Calculated properties

r2SCAN+rVV10 with HSE06 band edges predicts that a missing Ge atom in Ge3TeSe2 in P3m1 (site 1b at 1/3 2/3 0.32) has a transition level ε(0/-1) measured from the VBM of 0.00 eV, a transition level ε(0/-1) measured down from the CBM of 0.69 eV, a transition level ε(-1/-2) measured from the VBM of 0.00 eV and a transition level ε(-1/-2) measured down from the CBM of 0.69 eV. HSE06 hybrid DFT gives Co on Al's site in zinc-blende AlP in F-43m a transition level ε(0/-1) measured from the VBM of 0.58 eV and a transition level ε(0/-1) measured down from the CBM of 1.71 eV. r2SCAN+rVV10 with HSE06 band edges predicts that a C-for-Sb substitution in hexagonal antiperovskite Ba3SbN has a transition level ε(+2/+1) measured from the VBM of 0.11 eV, a transition level ε(+2/+1) measured down from the CBM of 1.32 eV, a transition level ε(+1/0) measured from the VBM of 0.47 eV, a transition level ε(+1/0) measured down from the CBM of 0.96 eV, a transition level ε(0/-1) measured from the VBM of 0.89 eV and a transition level ε(0/-1) measured down from the CBM of 0.55 eV. DD-RSH-CAM gives a Nb-for-W substitution in W2Li2O7 in P-1 (site 2i at 0.19 0.95 0.84) a transition level ε(+2/+1) measured from the VBM of 2.10 eV, a transition level ε(+2/+1) measured down from the CBM of 4.78 eV, a transition level ε(+1/0) measured from the VBM of 2.65 eV, a transition level ε(+1/0) measured down from the CBM of 4.23 eV, a transition level ε(0/-1) measured from the VBM of 2.76 eV and a transition level ε(0/-1) measured down from the CBM of 4.12 eV. HSE06 hybrid DFT predicts that a missing O atom in CsNO2 in P3121 has a transition level ε(+1/0) measured from the VBM of 1.69 eV and a transition level ε(+1/0) measured down from the CBM of 2.61 eV. r2SCAN with HSE06 band edges predicts that a Sn-for-C substitution in beta-SiC has a transition level ε(+3/+2) measured from the VBM of 0.32 eV, a transition level ε(+3/+2) measured down from the CBM of 1.91 eV, a transition level ε(+2/+1) measured from the VBM of 0.68 eV, a transition level ε(+2/+1) measured down from the CBM of 1.55 eV, a transition level ε(+1/0) measured from the VBM of 1.12 eV and a transition level ε(+1/0) measured down from the CBM of 1.11 eV. HSE06 hybrid DFT predicts that a missing Mg atom in MgB7 in Imma (site 4e at 0 0.25 0.63) has a transition level ε(0/-1) measured from the VBM of 0.67 eV, a transition level ε(0/-1) measured down from the CBM of 1.49 eV, a transition level ε(-1/-2) measured from the VBM of 0.92 eV and a transition level ε(-1/-2) measured down from the CBM of 1.23 eV. HSE06 hybrid DFT gives Be on Al's site in Al2(CN2)3 in R-3c (remark: further charges may be stable) a transition level ε(0/-1) measured from the VBM of 0.86 eV and a transition level ε(0/-1) measured down from the CBM of 3.32 eV. HSE06 hybrid DFT predicts that Fe on Mg's site in MgHgO2 in R-3m has a transition level ε(+1/0) measured from the VBM of 2.79 eV and a transition level ε(+1/0) measured down from the CBM of 0.43 eV. DD-RSH-CAM predicts that N on O's site in BaBi2B4O10 in P21/c (site 4e at 0.13 0.66 0.4) has a transition level ε(+3/+1) measured from the VBM of 0.64 eV, a transition level ε(+3/+1) measured down from the CBM of 5.24 eV, a transition level ε(+1/0) measured from the VBM of 1.07 eV, a transition level ε(+1/0) measured down from the CBM of 4.81 eV, a transition level ε(0/-1) measured from the VBM of 2.73 eV and a transition level ε(0/-1) measured down from the CBM of 3.15 eV. HSE06 hybrid DFT gives an Al-for-Zn substitution in ZnHg2Te3 in Cc (remark: further charges may be stable) a transition level ε(+1/0) measured from the VBM of 0.66 eV and a transition level ε(+1/0) measured down from the CBM of 0.00 eV. HSE06 hybrid DFT gives a H interstitial defect in Zn3TeS2 in Cc a transition level ε(+1/-1) measured from the VBM of 1.57 eV and a transition level ε(+1/-1) measured down from the CBM of 1.01 eV. HSE06 hybrid DFT gives Li on Sr's site in Sr2CaMoO6 in P21/c a transition level ε(+1/-1) measured from the VBM of 1.24 eV and a transition level ε(+1/-1) measured down from the CBM of 2.54 eV. r2SCAN with HSE06 band edges predicts that a missing Bi atom in Mo2InBi3O12 in C2/c (site 4e at 0 0.16 0.25) has a transition level ε(+2/+1) measured from the VBM of 0.14 eV, a transition level ε(+2/+1) measured down from the CBM of 3.82 eV, a transition level ε(+1/0) measured from the VBM of 1.15 eV and a transition level ε(+1/0) measured down from the CBM of 2.80 eV. r2SCAN with HSE06 band edges gives a Mg-for-La substitution in orthorhombic TiLa2O5 (site 4c at 0.1 0.25 0.22) (remark: further charges may be stable) a transition level ε(+2/0) measured from the VBM of 0.78 eV, a transition level ε(+2/0) measured down from the CBM of 4.35 eV, a transition level ε(0/-1) measured from the VBM of 1.16 eV and a transition level ε(0/-1) measured down from the CBM of 3.96 eV. r2SCAN+rVV10 with HSE06 band edges predicts that a Sn-for-Bi substitution in rhombohedral BiI3 in R-3 has a transition level ε(0/-1) measured from the VBM of 1.36 eV and a transition level ε(0/-1) measured down from the CBM of 1.72 eV.